Calculated properties

Task: estimate the r2SCAN+SOC result for holes in BIBO (BIBO).
Answer: Seebeck coefficient at 900 K (doping 1e+18 per cm³) 770 μV/K, Seebeck coefficient at 900 K (doping 1e+19 per cm³) 572 μV/K, Seebeck coefficient at 900 K (doping 1e+20 per cm³) 375 μV/K and Seebeck coefficient at 900 K (doping 1e+21 per cm³) 184 μV/K

Task: estimate the r2SCAN+SOC result for n-type conduction in tetragonal aurous chloride (AuCl) in I41/amd.
Answer: Seebeck coefficient at 900 K (doping 1e+18 per cm³) -429 μV/K, Seebeck coefficient at 900 K (doping 1e+19 per cm³) -241 μV/K and Seebeck coefficient at 900 K (doping 1e+20 per cm³) -116 μV/K

Q: What does HSE06+SOC give for n-type conduction in cubic intermetallic TaPtAl in F-43m?
A: The Seebeck coefficient at 900 K (doping 1e+18 per cm³) is -560 μV/K, the Seebeck coefficient at 900 K (doping 1e+19 per cm³) is -383 μV/K, the Seebeck coefficient at 900 K (doping 1e+20 per cm³) is -198 μV/K and the Seebeck coefficient at 900 K (doping 1e+21 per cm³) is -80 μV/K.

Q: What does HSE06+SOC give for holes in B3 zinc monoxide?
A: The Seebeck coefficient at 900 K (doping 1e+18 per cm³) is 809 μV/K, the Seebeck coefficient at 900 K (doping 1e+19 per cm³) is 610 μV/K, the Seebeck coefficient at 900 K (doping 1e+20 per cm³) is 413 μV/K and the Seebeck coefficient at 900 K (doping 1e+21 per cm³) is 221 μV/K.